First-principles data

| compound | symmetry | case | method | remark | result |
|---|---|---|---|---|---|
| Hf5Se7Te3 | P3m1 | - | r2SCAN+D3(BJ) | - | DOS near E_F (about ±0.4 eV) 0.201 states/eV per atom |
| Mg1 Rh1 Sc1 | I4mm | - | r²SCAN | - | principal EFG component V_zz at the Sc site 1.92 ×10²¹ V/m²; asymmetry parameter of the electric field gradient at Sc 0.00; Sc quadrupolar coupling constant C_Q (absolute value) 10.2 MHz; Sc NQR frequency ν_NQR (highest line) 2.19 MHz; principal EFG component V_zz at the Mg site 0.01 ×10²¹ V/m²; principal EFG component V_zz at the Rh site -2.11 ×10²¹ V/m² |
| I-42d AgGaSe2(101) on R-3m CuRhO2(01-12) | - | - | r2SCAN+rVV10 | - | interface separation energy 1.37 J m-2; shortest interatomic distance across the interface 1.90 Å; interface dipole potential 0.21 eV |
| Cl3 Mo1 | P-31c | - | r2SCAN+U+rVV10 | - | vibrational contribution to the free energy at 50 K 36 meV/atom; vibrational contribution to the free energy at 100 K 32 meV/atom; vibrational contribution to the free energy at 200 K 14 meV/atom; vibrational contribution to the free energy at 298 K -13 meV/atom; vibrational contribution to the free energy at 600 K -141 meV/atom; vibrational contribution to the free energy at 1000 K -369 meV/atom |
| Al1 B2 Co5 Mg2 | P4/mbm | - | r²SCAN | - | reflectivity at 450 nm 46 %; reflectivity at 550 nm 47 %; reflectivity at 633 nm 50 %; reflectivity at 650 nm 50 % |
| LiH5C3O4 | P21/c | - | rev-vdW-DF2 | - | enthalpy of formation -0.93 eV atom⁻¹ |
| Ba3Sc4O9 | R-3c | - | r²SCAN | - | total magnetic moment per atom 0.00 μB/atom |
| Cu4 Dy4 K2 S9 | C2/m | - | r²SCAN | - | ΔE(VB1–VB2) 0.01 eV |
| β-Si3N4 | - | O(N) center | r²SCAN | the host may rearrange around O_N(-1) | (-1/+1) thermodynamic transition level above the valence band edge 3.32 eV |
| Al1 Cu2 Te4 Zn1 | I-42m | - | r²SCAN | - | unit-cell edge length a 5.951 Å; c-axis lattice parameter 12.22 Å |
| Ca7 Ge2 N9 Nb1 | P21/m | V(Ca)⁰ center, Wyckoff 2e, x = 0.09, y = 0.25, z = 0.2, calcium-rich growth conditions | r²SCAN | - | formation energy 6.06 eV |
| AgSiTeO6 | C2/c | - | HSE06 | - | calculated direct gap E_g^dir 2.18 eV; calculated energy gap including spin-orbit interaction 2.10 eV |